Simulation summary

When D022 VNi3 is calculated with revPBE, the formation energy is -0.24 eV atom⁻¹.

We ran r²SCAN+rVV10 on ScPdGe in P-62m and found that its formation energy is -0.99 eV atom⁻¹.